Task: estimate the PET-OMat-S+D3(BJ) (machine-learned potential) result for SrSnO3 (No. 167).
Answer: volume of the conventional unit cell (hexagonal axes, 30 atoms) 405.8 Å³

Q: What does GFN1-xTB (tight binding) give for rock-salt AlAs (No. 225)?
A: The unit cell volume is 132.4 Å³, the number of formula units Z is 4 and the volume per atom is 16.55 Å³.

Q: What does DFT-r2SCAN give for CuV2Se4 (No. 227)?
A: The cell volume V (56 atoms) is 1127 Å³.

Task: estimate the B1WC result for MgBe2P2 (No. 164).
Answer: volume of the conventional unit cell (5 atoms) 70.11 Å³

Task: estimate the PET-OMat-S (machine-learned potential) result for IrCuSn4 (No. 123).
Answer: cell volume V (6 atoms) 133.7 Å³

Q: What does PBE+D3(BJ) give for SnWS2Se2 (P3m1)?
A: The volume of the conventional unit cell (6 atoms) is 125.1 Å³.

Q: What does SevenNet-0 (machine-learned potential) give for Y2ZnIn3 (No. 8)?
A: The unit cell volume (12 atoms) is 290.6 Å³.

Task: estimate the DFT-r2SCAN result for InAl3O6 (R3).
Answer: unit cell volume (hexagonal axes) 282.5 Å³ and number of atoms in the cell 30

Q: What does DFT-PBEsol give for ZnInGaSnN4 (No. 6)?
A: The cell volume (Z = 1) is 107.2 Å³.

Q: What does DFT-PBEsol give for PbSnTeS (No. 47)?
A: The unit-cell volume (Z = 2) is 230.0 Å³ and the volume per atom is 28.74 Å³.

Task: estimate the BEEF-vdW result for Al2SeS (No. 156).
Answer: cell volume V 200.8 Å³ and number of formula units Z 2

Q: What does DFT-PBEsol give for Sc10FeRu (No. 2)?
A: The unit cell volume (Z = 1) is 251.5 Å³.